{"formula": "AsSe2", "sg": "C2", "xc": "r²SCAN+rVV10", "mean atomic volume [Å³ per atom]": 26}